CuPdSb$_2$ (P$\bar{3}$m1, no. 164); HSE06; volume of the unit cell 80.37 Å³; number of formula units Z 1
CrMo$_6$Ti (Cmmm, no. 65); PBEsol; unit cell volume (Z = 2) 236.5 Å³
scandium(III) sulfide (Sc$_2$S$_3$) (C2/m, no. 12); PET-OMAD-S (machine-learned potential); unit cell volume 408.8 Å³; number of formula units Z 4
GaPt$_2$CaSi (I4mm, no. 107); LAK; volume of the conventional unit cell 185.3 Å³; number of atoms in the cell 10
Au$_2$Pt$_9$Mn (P4/mmm, no. 123); PBEsol; unit cell volume (Z = 1) 181.7 Å³
Bi$_2$AuCa$_2$Na (P3m1, no. 156); r²SCAN; volume of the conventional unit cell 166.3 Å³; number of atoms in the cell 6; volume per atom 27.72 Å³
AlTi$_2$B$_6$ (P6/mmm, no. 191); r²SCAN; unit cell volume 76.59 Å³; number of formula units Z 1
Sr3NBi (P63/mmc); PBEsol; cell volume V 286.5 Å³; number of formula units Z 2
ZnCdS$_2$ (P6$_3$mc, no. 186); PET-MAD-S 1.6 (machine-learned potential); cell volume 178.9 Å³; number of formula units Z 2
LiVO$_3$·H$_2$O (P1, no. 1); r²SCAN+rVV10; unit cell volume (Z = 2) 151.7 Å³; volume per atom 9.480 Å³
YBaNO (Pca2$_1$, no. 29); PBEsol; unit cell volume 326.1 Å³; number of atoms in the cell 16; volume per atom 20.38 Å³
Ba2PtAmO6 (C2/m); r²SCAN; unit-cell volume (Z = 4) 593.6 Å³; volume per atom 14.84 Å³